Computed values

1. orthorhombic MnFe in Cmcm: r2SCAN volume of the conventional unit cell (16 atoms) 163.2 Å³
2. NiAs-type PtSn in P63/mmc: MACE-MPA-0 (machine-learned potential) cell volume 83.72 Å³, number of formula units Z 2
3. monoclinic K4InI4Br in Cm: PET-MAD-S 1.6+D3(BJ) (machine-learned potential) volume of the conventional unit cell (Z = 2) 819.8 Å³
4. face-centered cubic Cu: r2SCAN+rVV10 unit cell volume 45.11 Å³, number of atoms in the cell 4
5. hexagonal W in P6/mmm: GFN1-xTB (tight binding) unit-cell volume (3 atoms) 52.94 Å³, volume per atom 17.65 Å³
6. LaAg2Ga2 in I4/mmm: BEEF-vdW volume of the conventional unit cell 220.2 Å³, number of formula units Z 2, volume per atom 22.02 Å³
7. rhombohedral PbCdSe2 in R-3m: LDA conventional cell volume (hexagonal axes, Z = 3) 297.1 Å³, volume per atom 24.76 Å³
8. orthorhombic Na2TlCaF8 in Pmmm: r2SCAN conventional cell volume (Z = 1) 156.6 Å³, volume per atom 13.05 Å³
9. 1T-ZrS2: vdW-DF-cx volume of the conventional unit cell (3 atoms) 66.27 Å³
10. corundum-type In2O3 in R-3c: WC cell volume V (hexagonal axes, Z = 6) 391.4 Å³
11. orthorhombic TiWAl2Ni2 in Imm2: EAM (force field) cell volume V 175.3 Å³, number of formula units Z 2
12. monoclinic Pt5Ni7 in C2/m: MEAM (force field) conventional cell volume (24 atoms) 305.6 Å³
13. PtGe in P4/nmm: r2SCAN+rVV10 unit cell volume 63.40 Å³, number of atoms in the cell 4
14. tetragonal La4BiTe3 in I4/mmm: r2SCAN volume of the conventional unit cell 558.7 Å³, number of formula units Z 2
15. rhombohedral Nb2W3 in R-3m: HSE06 conventional cell volume (hexagonal axes, 15 atoms) 246.4 Å³
16. cubic LaAg5 in F-43m: vdW-DF-cx cell volume (24 atoms) 474.2 Å³
17. rhombohedral Ac6TeO12 in R-3: r2SCAN unit cell volume (hexagonal axes) 1014 Å³, number of atoms in the cell 57
18. trigonal MgGaSe2Br in P-3m1: r2SCAN+rVV10 volume of the conventional unit cell (10 atoms) 247.8 Å³
19. tetragonal Mg2HfSnO6 in P4/mmm: PBE unit-cell volume (10 atoms) 132.7 Å³, volume per atom 13.27 Å³
20. monoclinic PbCd3Si2O9 in P2_1/c: r2SCAN cell volume V 772.2 Å³, number of formula units Z 4, volume per atom 12.87 Å³
21. rhombohedral VGaO2 in R-3m: r2SCAN+D3(BJ) (remark: doubtful: the cells may be in different spin or electronic states, so their differences needn't come from the stated change) unit cell volume (hexagonal axes) 127.8 Å³, number of formula units Z 3, volume per atom 10.65 Å³
22. monoclinic CoNi3 in C2/m: PBEsol volume of the conventional unit cell 83.07 Å³, number of formula units Z 2
23. CsKCd2AsP in C2/m: HISS conventional cell volume 752.0 Å³, number of formula units Z 4
24. Ba4RhAg in C2/c: r2SCAN+rVV10 cell volume 980.9 Å³, number of atoms in the cell 24